Simulation summary

- AcAgAlNbO6 (#146): HSE06 hybrid DFT theoretical direct gap E_g^dir 4.07 eV
- Zn3BeS4 (#121): HSE06 hybrid DFT theoretical direct gap E_g^dir 4.05 eV
- C16H14Cl2N2 (P-1): r2SCAN+rVV10 theoretical direct gap E_g^dir 3.18 eV
- BiInO3 (#62): HSEsol theoretical direct gap E_g^dir 3.82 eV, theoretical SOC-corrected band gap 3.39 eV, density ρ 9.28 g/cm3, energy relative to competing phases 44 meV atom⁻¹